DFT results

According to DFT-PBEsol, Cs3RbF4 [Pm-3m, no. 221] has a cell volume of 203.7 Å³ and a number of formula units Z of 1.

At the DFT-r2SCAN level, TiMo2Ge2 [P4/mbm, no. 127] shows a cell volume (Z = 2) of 154.7 Å³.

At the DFT-r2SCAN level, IrNTe [P21/c] shows a cell volume of 187.0 Å³, a number of atoms in the cell of 12 and a volume per atom of 15.58 Å³.

At the DFT-HSE06 level, Sc6SbAs2Se3 [C2/m, no. 12] shows a cell volume of 504.9 Å³ and a number of atoms in the cell of 24.

According to PET-OMAD-S+D3(BJ) (machine-learned potential), LaYW2N6 [Amm2] has a cell volume of 278.8 Å³ and a number of atoms in the cell of 20.

At the r2SCAN+rVV10 level, K4Nd3TbSe8 [R-3m, no. 166] shows a cell volume (hexagonal axes, Z = 3) of 1441 Å³ and a volume per atom of 30.02 Å³.

At the DFT-PBEsol level, NbWMo2Si8 [I-4m2, no. 119] shows a cell volume of 327.0 Å³ and a number of atoms in the cell of 24.

At the DFT-PBEsol level, AgBi2S3Cl [P21/m] shows a cell volume of 315.6 Å³, a number of atoms in the cell of 14 and a volume per atom of 22.54 Å³.

According to r2SCAN0, spinel ZnCo2O4 has a cell volume (56 atoms) of 513.5 Å³ and a volume per atom of 9.170 Å³.

At the DFT-PBEsol level, Cd2As3I [C2/c] shows a cell volume (Z = 4) of 628.6 Å³ and a volume per atom of 26.19 Å³.

At the DFT-r2SCAN level, SrAu2Al [Pnma, no. 62] shows a cell volume of 356.3 Å³ and a number of atoms in the cell of 16.

According to PET-OMat-S (machine-learned potential), BaAg4La [F-43m] has a cell volume of 608.9 Å³ and a number of formula units Z of 4.

At the DFT-PBEsol level, SnSi4O9 [C2] shows a cell volume of 311.3 Å³ and a number of atoms in the cell of 28.

At the DFT-PBEsol level, SnSi [I-4m2, no. 119] shows a cell volume of 319.3 Å³ and a number of formula units Z of 6.

At the PET-OMat-S (machine-learned potential) level, In2Al2P3Sb [R3m, no. 160] shows a cell volume (hexagonal axes) of 619.2 Å³ and a number of atoms in the cell of 24.

At the r2SCAN+rVV10 level, GaAlNSb [P3m1, no. 156] shows a cell volume (Z = 1) of 74.94 Å³.